Calculated properties

We ran r²SCAN+U on CrV2O4 (I41/a) and found that its magnetic moment per atom is 1.14 μ_B/atom.
When Na2PuSnTe4 (P2/m) is calculated with r²SCAN+rVV10, the magnetic moment per atom is 0.01 μ_B/atom.
We ran r²SCAN+rVV10 on CeOI (P4/nmm) and found that its magnetic moment per atom is 0.33 μ_B/atom.
We ran HISS on MnCuCo4Sn2 (P4/mmm) ((001) biaxial strain, ε∥ = +1.5%, ε⊥ = 0) (remark: doubtful: it relaxed to a cell whose proportions differ from the given one's by over 8%) and found that its magnetic moment per atom is 1.48 μ_B/atom.